Computed values

## orthorhombic GeLi2Te3 (No. 44)
PET-OMAD-S+D3(BJ) (machine-learned potential) results
energy of formation: -0.42 eV per atom

## cubic Ba2Fe2O7 (No. 227)
r²SCAN results
energy of formation: -1.64 eV per atom

## tetragonal BaCa4Co2N4 (No. 130)
r²SCAN results
energy of formation: -0.81 eV per atom

## cubic tin monotelluride (No. 221)
PBEsol results
energy of formation: -0.09 eV per atom
lab value: SnTe (Fm-3m): formation enthalpy = -14.5 kcal/mol, or -0.314 eV/atom (298 K)

## orthorhombic N2RuTa (No. 51)
PBEsol results
remark: doubtful
energy of formation: -0.44 eV per atom

## tetragonal Ca2Ir4MgP3 (No. 115)
r²SCAN results
energy of formation: -0.85 eV per atom

## LaRu4P12 (Im-3)
revPBE results
energy of formation: -0.67 eV per atom

## monoclinic Au2Ga2Pd (No. 12)
r²SCAN results
energy of formation: -0.25 eV per atom